| Crystal | Symmetry | Case | Functional | Remark | Formation energy with Fermi level at valence band top (charge -1) [eV] | Formation energy with Fermi level at valence band top (charge -2) [eV] |
|---|---|---|---|---|---|---|
| α-Al2O3 | R-3c | sodium on the aluminum site, in the growth limit that most favours this defect | r2SCAN with HSE06 band edges | further charges may be stable | 6.09 | 8.62 |